With r²SCAN-L, we obtain for TiNbO4 (I-4m2) ([001] axis strained uniaxially by +2%) a volume per atom of 13 Å³/atom.